Cr₂LaBaO₈ [C2] by r2SCAN meta-GGA => site-averaged Cr spin moment (incl. induced contributions) 0.50 μB